DFT results

formula  space group  functional  result
CoTi5Sb2  I4/mcm, no. 140  r²SCAN  mean Bader charge (Ti) 1.06 e; mean Bader charge (Co) -1.79 e; mean Bader charge (Sb) -1.75 e
ScNi2Sn3  I4/mmm  r²SCAN  mean Bader charge (Sc) 1.59 e; mean Bader charge (Ni) -0.68 e; mean Bader charge (Sn) -0.08 e